Simulation summary

r2SCAN meta-GGA gives CeCoGe (space group P4/nmm) a mean Bader basin volume (Ce) of 22.9 Å³, a mean Bader basin volume (Co) of 13.4 Å³ and a mean Bader basin volume (Ge) of 22.4 Å³. r2SCAN meta-GGA gives CoSbP (space group Pbca) a field gradient Vzz (Co) of -4.38 ×10²¹ V/m², a field gradient's asymmetry (Co) of 0.21, a quadrupole coupling size (Co) of 44.5 MHz, a highest NQR line (Co) of 9.49 MHz, a field gradient Vzz (Sb) of 9.81 ×10²¹ V/m² and a field gradient's asymmetry (Sb) of 0.50.